Th2O2Te3 (P4mm) by r²SCAN+rVV10 -> lowest optical vibration at Γ 49 cm⁻¹, highest vibration at Γ, without the longitudinal shift 405 cm⁻¹
rhombohedral H6 Rh1 Th1 (R-3m, rhombohedral) by PBEsol -> lowest optical vibration at Γ 91 cm⁻¹, highest vibration at Γ, without the longitudinal shift 1753 cm⁻¹
hexagonal Br3 K1 Mg1 (P63/mmc, hexagonal) by r²SCAN+rVV10 -> lowest optical vibration at Γ -31 cm⁻¹, highest vibration at Γ, with the longitudinal shift 346 cm⁻¹
KTi3Bi3Te (R-3m) by r²SCAN -> lowest optical vibration at Γ 36 cm⁻¹, highest vibration at Γ, without the longitudinal shift 264 cm⁻¹
V3Zn2Ga2Al5 (P4/mmm) by r²SCAN -> lowest optical vibration at Γ 107 cm⁻¹, highest vibration at Γ, without the longitudinal shift 401 cm⁻¹
monoclinic Cl2 O3 Te1 Zn2 (P21/m, monoclinic) by r²SCAN+rVV10 -> lowest optical vibration at Γ 29 cm⁻¹, highest vibration at Γ, with the longitudinal shift 766 cm⁻¹, least principal static permittivity 6.93
trigonal B3 F12 K2 Na1 (P-3c1, trigonal) by r²SCAN+rVV10 -> lowest optical vibration at Γ 12 cm⁻¹, highest vibration at Γ, with the longitudinal shift 1155 cm⁻¹
tetragonal rubidium cadmium chloride (P4/mmm, tetragonal) by r²SCAN+rVV10 -> lowest optical vibration at Γ -10 cm⁻¹, highest vibration at Γ, with the longitudinal shift 328 cm⁻¹
gamma-vanadium dihydride by PBEsol -> lowest optical vibration at Γ 1206 cm⁻¹, highest vibration at Γ, without the longitudinal shift 1384 cm⁻¹, frequency of H in step with its own copies 1287 cm⁻¹
hexagonal Ba1 K1 P1 (P-62m, hexagonal) by r²SCAN+rVV10 -> lowest optical vibration at Γ 51 cm⁻¹, highest vibration at Γ, with the longitudinal shift 257 cm⁻¹, mean frequency of the polar vibrations 76 cm⁻¹
NbSe2I2 (C2/m) by r²SCAN+rVV10 -> lowest optical vibration at Γ 50 cm⁻¹, highest vibration at Γ, with the longitudinal shift 340 cm⁻¹
tetragonal Li19 Nb3 Rh2 Te5 (P4mm, tetragonal) by r²SCAN -> lowest optical vibration at Γ 11 cm⁻¹, highest vibration at Γ, without the longitudinal shift 402 cm⁻¹
tetragonal Au1 Na1 Te2 (P4/mbm, tetragonal) by r²SCAN+rVV10 -> lowest optical vibration at Γ -29 cm⁻¹, highest vibration at Γ, with the longitudinal shift 186 cm⁻¹
orthorhombic Au1 K1 Se1 (Pmma, orthorhombic) by r²SCAN+rVV10 -> lowest optical vibration at Γ 29 cm⁻¹, highest vibration at Γ, with the longitudinal shift 253 cm⁻¹
orthorhombic O1 S1 Si1 (Cmc21, orthorhombic) by r²SCAN+rVV10 -> lowest optical vibration at Γ 128 cm⁻¹, highest vibration at Γ, with the longitudinal shift 1177 cm⁻¹
triclinic Cs1 Ge1 S5 Ta1 (P1, triclinic) by r²SCAN+rVV10 -> lowest optical vibration at Γ 39 cm⁻¹, highest vibration at Γ, with the longitudinal shift 449 cm⁻¹
rhombohedral Al2 Mg1 Se4 (R-3m, rhombohedral) by r²SCAN+rVV10 -> lowest optical vibration at Γ 42 cm⁻¹, highest vibration at Γ, with the longitudinal shift 481 cm⁻¹
RaHfSeS2 (I4/mcm) by r²SCAN+rVV10 -> lowest optical vibration at Γ 47 cm⁻¹, highest vibration at Γ, with the longitudinal shift 407 cm⁻¹, mean frequency of the polar vibrations 79 cm⁻¹
rhombohedral As1 La1 Te1 Zn1 (R3m, rhombohedral) by r²SCAN+rVV10 -> lowest optical vibration at Γ 49 cm⁻¹, top vibration frequency 230 cm⁻¹
orthorhombic Cl1 Te1 Y1 (Pmmn, orthorhombic) by r²SCAN+D4 -> lowest optical vibration at Γ 53 cm⁻¹, highest vibration at Γ, with the longitudinal shift 264 cm⁻¹
tetragonal Cd1 Se4 Si1 Tl2 (I-42m, tetragonal) by r²SCAN+rVV10 -> lowest optical vibration at Γ 27 cm⁻¹, highest vibration at Γ, with the longitudinal shift 417 cm⁻¹
trigonal Ba1 Cd2 P2 (P-3m1, trigonal) by r²SCAN+rVV10 -> lowest optical vibration at Γ 70 cm⁻¹, highest vibration at Γ, with the longitudinal shift 284 cm⁻¹
CdAuSeCl (C2/m) by r²SCAN+rVV10 -> lowest optical vibration at Γ 7 cm⁻¹, highest vibration at Γ, with the longitudinal shift 249 cm⁻¹
orthorhombic O1 Si1 Te1 (Cmc21, orthorhombic) by r²SCAN+rVV10 -> lowest optical vibration at Γ 70 cm⁻¹, highest vibration at Γ, with the longitudinal shift 1135 cm⁻¹